{"formula": "BaCu", "sg": "R-3m", "xc": "SevenNet-l3i5 (machine-learned potential)", "conventional cell volume (hexagonal axes, 12 atoms) [Å³]": 433.0}
{"formula": "3C-SiC", "sg": "F-43m", "xc": "SCAN", "volume of the unit cell (Z = 4) [Å³]": 82.92, "volume per atom [Å³]": 10.37}
{"formula": "Ba4TeSeH4", "sg": "Cmmm", "xc": "DFT (PBEsol)", "conventional cell volume (Z = 2) [Å³]": 489.9}
{"formula": "LaLu(BO3)2", "sg": "R-3", "xc": "HSE06 hybrid DFT", "unit-cell volume (hexagonal axes, 30 atoms) [Å³]": 377.7}
{"formula": "KGeON", "sg": "Pca2_1", "xc": "HSEsol", "cell volume (Z = 4) [Å³]": 237.0}
{"formula": "zinc silicon nitride (ZnSiN2)", "sg": "Pca2_1", "xc": "r2SCAN meta-GGA", "conventional cell volume (32 atoms) [Å³]": 328.0}
{"formula": "hilgardite-1A (Ca2B5O9Cl·H2O)", "xc": "r2SCAN meta-GGA", "cell volume V [Å³]": 205.4, "number of atoms in the cell": 20}
{"formula": "Cs2SeS2", "sg": "Cmc2_1", "xc": "r2SCAN meta-GGA", "unit cell volume [Å³]": 716.0, "number of atoms in the cell": 20}
{"formula": "Lu2SbO2", "sg": "I4/mmm", "xc": "HSEsol", "cell volume V (Z = 2) [Å³]": 180.7, "volume per atom [Å³]": 18.07}
{"formula": "Sc2FeRu5B2", "sg": "P4/mbm", "xc": "r2SCAN meta-GGA", "cell volume [Å³]": 258.0, "number of formula units Z": 2}
{"formula": "NaEu2AlP3", "sg": "C2/m", "xc": "PBE+U", "volume of the unit cell [Å³]": 1324, "number of atoms in the cell": 56}
{"formula": "K2SnI6", "sg": "P4/mnc", "xc": "DFT (PBEsol)", "conventional cell volume [Å³]": 716.1, "number of formula units Z": 2}
{"formula": "AuCoSn2", "sg": "Pmma", "xc": "PET-OMat-S (machine-learned potential)", "unit cell volume [Å³]": 162.0, "number of formula units Z": 2}
{"formula": "Sr4SiTeSe", "sg": "I2_12_12_1", "xc": "r2SCAN meta-GGA", "unit-cell volume (28 atoms) [Å³]": 914.8}
{"formula": "TlBi2GaO6", "sg": "Pcc2", "xc": "r2SCAN meta-GGA", "unit cell volume (Z = 2) [Å³]": 305.2}
{"formula": "ordered Rb0.5K0.5ZnP", "sg": "P-3m1", "xc": "r2SCAN meta-GGA", "conventional cell volume [Å³]": 150.8, "number of atoms in the cell": 6}
{"formula": "Y3TlZnAsP3", "sg": "R3m", "xc": "DFT (PBE)", "volume of the unit cell (hexagonal axes, 27 atoms) [Å³]": 830.7}
{"formula": "Sc3Co5B2", "sg": "P4/mbm", "xc": "r2SCAN meta-GGA", "unit cell volume (Z = 2) [Å³]": 237.0}
{"formula": "BaCuSn3", "sg": "I4mm", "xc": "r2SCAN meta-GGA", "cell volume V [Å³]": 269.2, "number of formula units Z": 2, "volume per atom [Å³]": 26.92}
{"formula": "CaFeSb2O6", "sg": "R3", "xc": "DFT (PBEsol)", "unit cell volume (hexagonal axes) [Å³]": 394.9, "number of formula units Z": 3, "volume per atom [Å³]": 13.16}
{"formula": "BiLuO3", "sg": "P3m1", "xc": "DFT (PBE)", "cell volume V (Z = 1) [Å³]": 71.37, "volume per atom [Å³]": 14.27}
{"formula": "CsMoReO7", "sg": "R3", "xc": "r2SCAN meta-GGA", "volume of the conventional unit cell (hexagonal axes, Z = 3) [Å³]": 588.3}
{"formula": "Cs2YbBr4", "sg": "I4/mmm", "xc": "PET-OMat-S (machine-learned potential)", "volume of the unit cell [Å³]": 574.3, "number of atoms in the cell": 14, "volume per atom [Å³]": 41.02}
{"formula": "CrHfTaC3", "sg": "Imm2", "xc": "DFT (PBEsol)", "conventional cell volume (Z = 2) [Å³]": 128.1, "volume per atom [Å³]": 10.68}
{"formula": "hafnium digermanide (HfGe2)", "sg": "Fddd", "xc": "PET-OMAD-S (machine-learned potential)", "volume of the conventional unit cell (Z = 8) [Å³]": 414.5}
{"formula": "BeCdHgS3", "sg": "Cm", "xc": "HSE06 hybrid DFT", "unit-cell volume [Å³]": 260.4, "number of atoms in the cell": 12}
{"formula": "ordered Ga0.8Al0.2As", "sg": "I-4", "xc": "DFT (PBEsol)", "cell volume V (20 atoms) [Å³]": 455.2}
{"formula": "TiTa2NbS8", "sg": "P2/m", "xc": "HSE06+D3(BJ)", "unit cell volume (12 atoms) [Å³]": 214.4, "volume per atom [Å³]": 17.87}
{"formula": "Ag3Au5S4", "sg": "P-1", "xc": "r2SCAN+rVV10", "cell volume V [Å³]": 256.2, "number of formula units Z": 1}
{"formula": "Zn2Cd2SSe2Te", "sg": "P1", "xc": "DFT (PBEsol)", "unit-cell volume (8 atoms) [Å³]": 204.2}
{"formula": "molybdenum(IV) sulfide (MoS2)", "sg": "R-3m", "xc": "rVV10", "cell volume V (hexagonal axes) [Å³]": 165.4, "number of formula units Z": 3}
{"formula": "thallium indium selenide (TlInSe2)", "sg": "R-3m", "xc": "r2SCAN+rVV10", "unit-cell volume (hexagonal axes) [Å³]": 320.2, "number of atoms in the cell": 12}